| Compound | Symmetry | Method | Unit cell volume (4 atoms) [Å³] | Volume per atom [Å³] |
|---|---|---|---|---|
| Sn | Fm-3m | LDA | 103.9 | 25.97 |